{"formula": "LaPdCuAl5 intermetallic", "sg": "Imm2, no. 44", "xc": "DFT-r2SCAN", "ħω_p,a [eV]": 5.0, "plasma energy ħω_p in the b direction [eV]": 4.0, "ħω_p,c [eV]": 4.3}
{"formula": "tungsten mononitride", "sg": "Cm, no. 8", "xc": "DFT-r2SCAN", "ω_p [eV]": 2.3, "Fermi-surface rms of the electron group velocity [×10⁶ m/s]": 0.47, "Allen–Dynes logarithmically averaged phonon energy [meV]": 28, "α²F(ω)/ω-weighted RMS phonon energy [meV]": 47, "λ⟨ω²⟩ [meV²]": 320, "λ-weighted median phonon energy [meV]": 23}
{"formula": "VIr3 intermetallic", "sg": "Pm-3m, no. 221", "xc": "DFT-r2SCAN", "ω_p [eV]": 5.6, "Fermi-surface rms of the electron group velocity [×10⁶ m/s]": 0.63, "D(E_F) including both spins [per eV per atom]": 0.42, "electron-phonon coupling parameter λ_ep": 0.29, "transport electron-phonon coupling constant": 0.31, "phonon energy ħω where cumulative λ_tr(ω) reaches λ_tr/2 [meV]": 18}
{"formula": "BaIr2B2", "sg": "I4/mmm", "xc": "DFT-r2SCAN", "ħω_p,a [eV]": 3.5, "ħω_p,c [eV]": 2.6}